According to r2SCAN meta-GGA, the (010) NaAl5Ti2O12 surface (space group Pbam, no. 55) (outermost layer half a plane of NaAl, subsurface O) has a surface energy of 1.21 J/m2.

At the r2SCAN meta-GGA level, the (101) chalcopyrite ZnSiSb2 surface (remark: may be polar) shows a surface energy of 0.73 J/m2.

According to r2SCAN meta-GGA, the (110) Ti4NiBi2 surface (space group I4/mcm, no. 140) has a surface energy of 0.74 J/m2.

According to DFT (PBEsol), the (100) Fe5Co3 surface (space group I4/mmm, no. 139) (9.9 Å thick layer) has a surface energy of 2.79 J/m2.

According to DFT (PBEsol), the (101) Tl2MnCl2Br4 surface (space group I4/mmm, no. 139) (11.4 Å thick layer) has a surface energy of 0.06 J/m2.

According to r2SCAN meta-GGA, the (001) double perovskite Ca2InTaO6 surface has a surface energy of 1.32 J/m2.

According to r2SCAN meta-GGA, the (10-10) Zr3TiN4 surface (space group P-3m1, no. 164) has a surface energy of 1.91 J/m2.

According to r2SCAN meta-GGA, the (211) HoNi4In6 surface (space group I-42m, no. 121) (treated as non-magnetic) has a surface energy of 1.27 J/m2.

According to r2SCAN meta-GGA, the (010) monoclinic cobalt diarsenide surface (treated as non-magnetic) has a surface energy of 1.36 J/m2.

According to r2SCAN+rVV10, the (40-1) CaGeI4 surface (space group C2/m, no. 12) has a surface energy of 0.20 J/m2.

According to r2SCAN meta-GGA, the (121) PtCu4 surface (space group I4/m, no. 87) has a surface energy of 1.54 J/m2.

According to r2SCAN meta-GGA, the (110) L21 ScPd2In surface (outermost layer ScPd2In, subsurface ScPd2In) has a surface energy of 1.26 J/m2.

According to r2SCAN meta-GGA, the (111) HfTi5C3 surface (space group C2/m, no. 12) has a surface energy of 2.49 J/m2.

According to r2SCAN meta-GGA, the (001) K2NiF4-type Ba2ZrO4 surface (outermost layer O, subsurface Ba) has a surface energy of 0.60 J/m2.

According to r2SCAN meta-GGA, the (203) Ga8Nb7SbO32 surface (space group Cm, no. 8) has a surface energy of 0.83 J/m2.

At the r2SCAN meta-GGA level, the (103) BiOSe surface (space group I4/mmm, no. 139) (outermost layer half a plane of Bi, subsurface OSe) shows a surface energy of 0.52 J/m2.